Computed values

AlSrB₃O₆F₂ [No. 14] | r2SCAN meta-GGA | volume 11 Å³ per atom
HfNi₂Ge₂ [No. 139] | r2SCAN meta-GGA | volume 14 Å³ per atom
In₃Na₂RbI₆ [No. 12] | r2SCAN+rVV10 | volume 40 Å³ per atom
ScSbO₄ [No. 65] | r2SCAN meta-GGA | volume 12 Å³ per atom